First-principles data

Task: estimate the r²SCAN result for GeScTb in I4/mmm.
Answer: real permittivity ε′ at 633 nm 7.0 and imaginary part of the dielectric function at 633 nm 21

Task: estimate the r²SCAN result for Y3AgGa12 in P4/mmm.
Answer: real permittivity ε′ at 633 nm -17 and imaginary part of the dielectric function at 633 nm 35

Task: estimate the r²SCAN result for B2PdRh2 in Cc.
Answer: real permittivity ε′ at 633 nm -1.2 and imaginary part of the dielectric function at 633 nm 15

Task: estimate the r²SCAN result for Mg4Cu2Zn in R-3m.
Answer: real permittivity ε′ at 633 nm -14 and imaginary part of the dielectric function at 633 nm 25

Task: estimate the r²SCAN result for AgInSn3 in C2/m.
Answer: real permittivity ε′ at 633 nm -27 and imaginary part of the dielectric function at 633 nm 29

Task: estimate the r²SCAN result for Hf2V3Ge in P63/mmc.
Answer: real permittivity ε′ at 633 nm 0.86 and imaginary part of the dielectric function at 633 nm 22

Q: What does r²SCAN give for Ge6Mn6Ti in P6/mmm?
A: The real permittivity ε′ at 633 nm is 4.4 and the imaginary part of the dielectric function at 633 nm is 27.

Task: estimate the r²SCAN result for V2RuIr5 in Amm2.
Answer: real permittivity ε′ at 633 nm 17 and imaginary part of the dielectric function at 633 nm 49

Task: estimate the r²SCAN result for Ti5FeCo4 in P4/mmm.
Answer: real permittivity ε′ at 633 nm 13 and imaginary part of the dielectric function at 633 nm 21

Task: estimate the r²SCAN result for Sr3Zn3Ga8 in Immm.
Answer: real permittivity ε′ at 633 nm -3.3 and imaginary part of the dielectric function at 633 nm 29

Q: What does r²SCAN give for TaTiZn2 in P4/mmm?
A: The real permittivity ε′ at 633 nm is 2.6 and the imaginary part of the dielectric function at 633 nm is 18.

Task: estimate the r²SCAN result for G-phase Ge7Ni16Ta6.
Answer: real permittivity ε′ at 633 nm -0.58 and imaginary part of the dielectric function at 633 nm 27

Q: What does r²SCAN give for Ga2Ni5Zn in I4/mmm?
A: The real permittivity ε′ at 633 nm is -6.3 and the imaginary part of the dielectric function at 633 nm is 16.

Task: estimate the r²SCAN result for B2CrFe3 in Fmm2.
Answer: real permittivity ε′ at 633 nm 5.5 and imaginary part of the dielectric function at 633 nm 28

Task: estimate the r²SCAN result for Ba2ZnGa2 in Immm.
Answer: real permittivity ε′ at 633 nm 1.6 and imaginary part of the dielectric function at 633 nm 14

Task: estimate the r²SCAN result for CuSe2Tl in I-42d.
Answer: real permittivity ε′ at 633 nm 2.6 and imaginary part of the dielectric function at 633 nm 8.4

Task: estimate the r²SCAN result for AlMg4Rh2Si in P-6m2.
Answer: real permittivity ε′ at 633 nm 2.2 and imaginary part of the dielectric function at 633 nm 14

Task: estimate the r²SCAN result for LaPd4Sb in Cmmm.
Answer: real permittivity ε′ at 633 nm -5.3 and imaginary part of the dielectric function at 633 nm 14

Task: estimate the r²SCAN result for HfIrPt in Cmcm.
Answer: real permittivity ε′ at 633 nm 4.1 and imaginary part of the dielectric function at 633 nm 27

Q: What does r²SCAN+rVV10 give for IrLa5S4 in I4/m?
A: The real permittivity ε′ at 633 nm is 0.43 and the imaginary part of the dielectric function at 633 nm is 4.4.

Q: What does r²SCAN give for YAgAu2Al2 in P-3m1?
A: The real permittivity ε′ at 633 nm is -9.3 and the imaginary part of the dielectric function at 633 nm is 12.

Task: estimate the r²SCAN result for Ag3YZn2 in P6_3/mmc.
Answer: real permittivity ε′ at 633 nm -15 and imaginary part of the dielectric function at 633 nm 10

Q: What does r²SCAN give for Co2Zn in I4/mmm?
A: The real permittivity ε′ at 633 nm is -11 and the imaginary part of the dielectric function at 633 nm is 25.

Q: What does r²SCAN+rVV10 give for AuCuTe2 in C2/m?
A: The real permittivity ε′ at 633 nm is -0.67 and the imaginary part of the dielectric function at 633 nm is 21.

Q: What does r²SCAN give for Al2Au3CuZr2 in P3m1?
A: The real permittivity ε′ at 633 nm is 8.9 and the imaginary part of the dielectric function at 633 nm is 21.

Task: estimate the r²SCAN result for ordered Ba0.5Ca0.5Ga in Pnma.
Answer: real permittivity ε′ at 633 nm 2.9 and imaginary part of the dielectric function at 633 nm 20

Task: estimate the r²SCAN result for Ru2VGe in P4/mmm.
Answer: real permittivity ε′ at 633 nm 22 and imaginary part of the dielectric function at 633 nm 31

Task: estimate the r²SCAN+rVV10 result for Ba4RhI2Cl in P2/m.
Answer: real permittivity ε′ at 633 nm 5.2 and imaginary part of the dielectric function at 633 nm 5.4

Q: What does r²SCAN+rVV10 give for H6N2RbSe in C2/c?
A: The real permittivity ε′ at 633 nm is 1.8 and the imaginary part of the dielectric function at 633 nm is 0.12.

Q: What does r²SCAN+rVV10 give for AgBaBi2Pt in P4/nmm?
A: The real permittivity ε′ at 633 nm is 3.8 and the imaginary part of the dielectric function at 633 nm is 11.

Q: What does r²SCAN give for CuZn7 in Fm-3m?
A: The real permittivity ε′ at 633 nm is -37 and the imaginary part of the dielectric function at 633 nm is 15.

Task: estimate the r²SCAN result for B7CoTa3 in Cmcm.
Answer: real permittivity ε′ at 633 nm -1.2 and imaginary part of the dielectric function at 633 nm 27